Compound & Space group & Functional & Remark & Result \\
\hline
NbGaN2 & P3m1 & PBEsol+DMFT & - & highest long-lived on-site d-electron moment in the paramagnetic (PM) phase 0.114 Bohr magnetons; max. instantaneous d moment 1.631 Bohr magnetons; quasiparticle mass renormalisation 1.103 \\
V$_4$InC$_2$S & P$\bar{6}$m2, hexagonal & r2SCAN meta-GGA & - & atomic volume 12.2 Å3/atom \\
hexagonal CdSe(10$\bar{1}$0)/UO$_2$F$_2$(0001) & - & r2SCAN+rVV10 with HSE06 band edges & - & E$_v$(CdSe) - E$_v$(UO$_2$F$_2$) 3.20 eV; E$_c$(CdSe) - E$_c$(UO$_2$F$_2$) 0.347 eV \\
Sr$_6$Pd$_3$Au & P2$_1$/m, monoclinic & r2SCAN meta-GGA & - & plasma frequency 1.72 eV; rms band velocity at the Fermi level 2.85 ×10⁵ m/s; bulk resistivity × electron mean free path 50.5 ×10⁻¹⁶ Ω m²; minimum plasma frequency 1.50 eV; highest plasma frequency ω$_p$ in any direction 1.84 eV; ρ × λ (best axis) 44.4 ×10⁻¹⁶ Ω m² \\
RbKCa$_2$P$_2$ & P4mm, tetragonal & PET-OMat-S (machine-learned potential) & - & atomic volume 32.6 Å3/atom \\
ScHfAg$_6$ & Pmm2, orthorhombic & r2SCAN meta-GGA & - & Fermi-level density of states g(E$_F$) in the presence of SOC 0.45 per eV per atom \\
amorphous In53Sn47 oxide & - & r2SCAN with HSE06's shift & a learned potential made the glass & index of refraction (n) for 633 nm light 2.110 \\
La$_4$ZnAg$_2$Ga & R$\bar{3}$m, rhombohedral & SevenNet-l3i5 (machine-learned potential) & - & atomic volume 27.7 Å3/atom \\